Computed values

## K2Na4Be2O5 [P42/mnm, no. 136], Mg_{Na} center, 4e site (0, 0, 0.23)
r2SCAN with HSE06 band edges results
remark: further charges may be stable
(+1/0) donor level above the valence band: 4.00 eV
(+1/0) donor level below the conduction band: 0.14 eV